First-principles data

rhombohedral AlTe (space group R3m) by r2SCAN+rVV10 → conventional cell volume (hexagonal axes) 376.6 Å³, number of atoms in the cell 12
triclinic C4H8N10S8 (space group P-1) by rVV10 → unit cell volume 407.8 Å³, number of formula units Z 1
tetragonal Lu2CuO4 (space group I4/mmm) by PBEsol → unit cell volume 162.1 Å³, number of atoms in the cell 14
tetragonal Pt5Cu3 (space group P4/mmm) by GAM → cell volume (Z = 1) 116.8 Å³, volume per atom 14.60 Å³
monoclinic HfTiV2O8 (space group P2) by PBEsol → cell volume V 139.5 Å³, number of formula units Z 1
orthorhombic Na3ScGe2O7 (space group Pnma) by r2SCAN → unit-cell volume (Z = 4) 693.7 Å³, volume per atom 13.34 Å³
Hg2SnSiP4 (space group Aem2) by PBEsol → unit-cell volume 735.6 Å³, number of atoms in the cell 32
rhombohedral RbTaO3 (space group R-3) by r2SCAN → volume of the conventional unit cell (hexagonal axes, 30 atoms) 489.6 Å³, volume per atom 16.32 Å³
monoclinic LiRhZn (space group Pm) by PBEsol → volume of the conventional unit cell (Z = 2) 77.03 Å³, volume per atom 12.84 Å³
Mg3NiPt2Sn3 (space group Imm2) by r2SCAN → volume of the unit cell 361.8 Å³, number of atoms in the cell 18, volume per atom 20.10 Å³
La3Ga5ZrO14 (space group P321) by r2SCAN → conventional cell volume 308.4 Å³, number of formula units Z 1
monoclinic AgCuCdGeSe4 (space group C2) by r2SCAN → unit-cell volume (Z = 2) 395.1 Å³, volume per atom 24.70 Å³
NiTi (space group P21/m) by MACE-MPA-0 (machine-learned potential) (remark: doubtful) → cell volume (Z = 2) 55.24 Å³, volume per atom 13.81 Å³
trigonal VCr2Ta3C6 (space group P3) by PBE → unit cell volume 129.8 Å³, number of atoms in the cell 12
tetragonal Ca2Ni3IrP4 (space group P-4m2) by r2SCAN → unit cell volume (Z = 1) 146.9 Å³
monoclinic C20H14S2 (space group P2_1/c) by HSE06+D3 → unit cell volume 732.1 Å³, number of formula units Z 2
monoclinic CsNaZnTe2 (space group C2/c) by r2SCAN+rVV10 → unit cell volume (20 atoms) 717.6 Å³
rhombohedral Ti2B (space group R-3m) by LDA → volume of the unit cell (hexagonal axes, Z = 3) 121.0 Å³, volume per atom 13.44 Å³
hexagonal Ba4Al2Zr2O11 (space group P6_3/mmc) by r2SCAN → cell volume 1111 Å³, number of formula units Z 4, volume per atom 14.62 Å³
rhombohedral CdNiSe2 (space group R3m) by PET-OMat-S (machine-learned potential) → unit cell volume (hexagonal axes, 12 atoms) 285.1 Å³
tetragonal NbMnPt2 (space group I4/mmm) by PBEsol (remark: not the ground state) → volume of the conventional unit cell (8 atoms) 117.9 Å³
trigonal YSc3In4Al4N12 (space group P3m1) by r2SCAN → volume of the unit cell (24 atoms) 265.2 Å³
monoclinic BaCuSiTe3 (space group Pc) by r2SCAN+rVV10 → unit-cell volume (24 atoms) 744.0 Å³, volume per atom 31.00 Å³
tetragonal ZrO2 by SevenNet-l3i5 (machine-learned potential) → unit cell volume 70.47 Å³, number of formula units Z 2